{"compound": "Au2CuSr2", "space_group": "#71", "method": "r2SCAN", "average Bader charge of Sr [e]": 1.35, "average Bader charge of Cu [e]": -0.26, "average Bader charge of Au [e]": -1.22}